DFT results

- monoclinic ordered AlAs0.75Sb0.25 [Cm]: SevenNet-l3i5+D3(BJ) (machine-learned potential) volume of the unit cell (16 atoms) 393.3 Å³
- Eu3MgSe2Te2 [R3m]: PET-OMat-S (machine-learned potential) volume of the conventional unit cell (hexagonal axes, 24 atoms) 716.8 Å³
- NbPd [P4/mmm]: DFT (PBEsol) unit-cell volume 31.42 Å³, number of formula units Z 1
- ScZrP2 [P4/mmm]: hybrid DFT (HSE06) unit cell volume (Z = 1) 73.33 Å³
- triclinic AgPt4 [P-1]: EAM (force field) unit cell volume 75.37 Å³, number of formula units Z 1, volume per atom 15.07 Å³
- rhombohedral Al4Cu2Ni [R3m]: DFT (PBE) volume of the unit cell (hexagonal axes, 21 atoms) 297.0 Å³
- rhombohedral LaMg2O6Ta [R-3]: hybrid DFT (HSE06) cell volume V (hexagonal axes, Z = 3) 383.6 Å³
- tetragonal AlCo2GaMn2Pd2 [P-4m2]: PET-OMat-S (machine-learned potential) unit-cell volume 106.5 Å³, number of formula units Z 1
- hexagonal B5N6Sb [P-6m2]: PBE+D3(BJ) unit cell volume (12 atoms) 132.8 Å³
- InPS2Se2 [P1]: DFT (r2SCAN) unit cell volume (6 atoms) 161.9 Å³, volume per atom 26.98 Å³
- VMoC2 [P63/mmc]: DFT (r2SCAN) unit cell volume (8 atoms) 79.28 Å³, volume per atom 9.910 Å³
- trigonal Al3As2P [P3m1]: GFN1-xTB (tight binding) cell volume V 129.1 Å³, number of formula units Z 1
- monoclinic O6Si2Ti [C2]: DFT (LDA) conventional cell volume 228.6 Å³, number of atoms in the cell 18
- monoclinic ordered Zn0.2Cd0.2Hg0.6S0.4Te0.6 [Pm]: DFT (PBEsol) conventional cell volume 585.0 Å³, number of atoms in the cell 20, volume per atom 29.25 Å³
- orthorhombic CN2NbRu2 [Amm2]: DFT (r2SCAN) volume of the unit cell 122.3 Å³, number of formula units Z 2
- rhombohedral AsNbSe2 [R-3m]: DFT (r2SCAN) cell volume (hexagonal axes, Z = 6) 580.6 Å³
- Sb3Se2 [R-3m]: WC volume of the unit cell (hexagonal axes) 416.5 Å³, number of formula units Z 3, volume per atom 27.77 Å³
- EuIrCuZn [R3m]: MACE-MPA-0 (machine-learned potential) unit-cell volume (hexagonal axes) 245.7 Å³, number of formula units Z 3
- Pb3Bi2S6 [Cmcm]: revPBE (remark: it relaxed far from the starting structure) unit cell volume 1218 Å³, number of formula units Z 4
- Li2Mn(OH)6 [P-3]: r²SCAN+rVV10 cell volume V (Z = 1) 105.0 Å³
- orthorhombic AsGaPa2 [Cmcm]: DFT (r2SCAN) volume of the conventional unit cell 378.9 Å³, number of atoms in the cell 16, volume per atom 23.68 Å³
- beryllonite (BeNaO4P): hybrid DFT (HSE06) cell volume (Z = 12) 906.4 Å³
- α-AlF3: PET-OMat-S (machine-learned potential) unit cell volume (hexagonal axes, 24 atoms) 277.9 Å³, volume per atom 11.58 Å³
- NiMn5O4(BO3)2 [Pmc21]: r²SCAN+U unit-cell volume 364.7 Å³, number of formula units Z 2
- RbK2P [Fm-3m]: DFT (PBEsol) cell volume V (Z = 4) 499.1 Å³
- cubic BaBi3 [Pm-3m]: DFT (r2SCAN) unit cell volume (4 atoms) 136.5 Å³
- B2 AgMg: PET-OMAD-S (machine-learned potential) unit cell volume (2 atoms) 35.30 Å³
- marcasite-type As2Ru [Pnnm]: AM05 cell volume V (6 atoms) 98.70 Å³
- monoclinic GeNiPtSi [P2_1/m]: DFT (r2SCAN) volume of the unit cell (Z = 2) 114.0 Å³
- hexagonal Os7P5Ti6 [P-6]: DFT (r2SCAN) unit-cell volume 253.8 Å³, number of formula units Z 1, volume per atom 14.10 Å³
- rhombohedral CHfNTa [R3m]: DFT (r2SCAN) cell volume V (hexagonal axes, 12 atoms) 137.2 Å³, volume per atom 11.43 Å³
- tetragonal Ga3Pd2Sc6Sn [I4mm]: hybrid DFT (HSE06) conventional cell volume 463.5 Å³, number of atoms in the cell 24, volume per atom 19.31 Å³